First-principles data

AgBi3O2(PO4)2 (P1) / DFT (r2SCAN) / r2SCAN-calculated gap in the absence of spin-orbit effects: 2.65 eV